Simulation summary

* trigonal AlLiRb2F6 (P-3m1, #164): AM05 unit cell volume 153.6 Å³, number of formula units Z 1
* rhombohedral SnZn4Se5 (R-3m, #166): PBE conventional cell volume (hexagonal axes) 624.9 Å³, number of atoms in the cell 30